Computed values

LDA gives GaBAsSb in P3m1 a unit-cell volume (Z = 1) of 76.32 Å³.
r2SCAN gives Ba4TeSe3 in R-3m a unit cell volume (hexagonal axes) of 922.5 Å³ and a number of formula units Z of 3.
HSE06 gives TiRuAl4 in Cmmm a unit cell volume (12 atoms) of 217.8 Å³.
PBE predicts that LiB3O5 in P2_1 has a cell volume of 134.3 Å³, a number of formula units Z of 2 and a volume per atom of 7.460 Å³.
r²SCAN+rVV10 gives Li7Ba2Au in R3m a unit-cell volume (hexagonal axes) of 855.0 Å³ and a number of formula units Z of 3.
revPBE gives Ta2NbN3 in R32 a unit cell volume (hexagonal axes, Z = 3) of 199.0 Å³.
SevenNet-0 (machine-learned potential) predicts that SrSnS3 in R-3c has a volume of the conventional unit cell (hexagonal axes) of 743.3 Å³ and a number of formula units Z of 6.
r²SCAN+D3(BJ) predicts that C20H28O4 in P-1 has a unit cell volume of 424.9 Å³ and a number of atoms in the cell of 52.
rev-vdW-DF2 predicts that Zr2ONCl2 in R3m has a volume of the unit cell (hexagonal axes, 18 atoms) of 313.6 Å³.
r2SCAN gives Ti2W7N10 in Pm a unit cell volume (19 atoms) of 209.2 Å³.
MACE-MPA-0+D3(BJ) (machine-learned potential) gives Ga3InN4 in Cm a unit cell volume of 395.6 Å³ and a number of formula units Z of 4.
WC gives CdTi2Mo in P4/mmm a volume of the conventional unit cell (4 atoms) of 67.21 Å³.